Simulation summary

Q: What does DFT-HSE06 give for RbSbF6 in R-3?
A: The computed min. direct gap is 7.77 eV, the bandgap calculated with spin–orbit coupling (SOC) is 7.75 eV and the computed smallest direct gap including spin–orbit coupling (SOC) is 7.77 eV.

Q: What does DFT-HSE06 give for ZrAuRbTe$_3$ in P2$_1$/m?
A: The computed min. direct gap is 0.59 eV, the bandgap calculated with spin–orbit coupling (SOC) is 0.36 eV and the computed smallest direct gap including spin–orbit coupling (SOC) is 0.49 eV.

Task: estimate the DFT-HSE06 result for CsScF4 in Pmmn.
Answer: computed min. direct gap 8.59 eV and bandgap calculated with spin–orbit coupling (SOC) 8.58 eV

Q: What does DFT-HSE06 give for PbZn$_2$Cs$_4$Ge in Amm2?
A: The computed min. direct gap is 0.72 eV, the bandgap calculated with spin–orbit coupling (SOC) is 0.68 eV and the computed smallest direct gap including spin–orbit coupling (SOC) is 0.68 eV.

Task: estimate the r2SCANh result for Cu4TiTe4 in I-42m.
Answer: computed min. direct gap 1.84 eV, bandgap calculated with spin–orbit coupling (SOC) 1.49 eV and theoretical density 6.29 g/cc

Task: estimate the DFT-HSE06 result for cesium bismuth molybdate (CsBiMo$_2$O$_8$) in Pccm.
Answer: computed min. direct gap 3.55 eV

Q: What does vdW-DF3-opt2 give for pseudo-hollandite Cr$_5$TlSe$_8$?
A: The computed min. direct gap is 0.49 eV.

Q: What does DFT-r2SCAN give for bismuth magnesium titanate (Bi$_2$MgTiO$_6$) in P2$_1$/c?
A: The computed min. direct gap is 2.74 eV.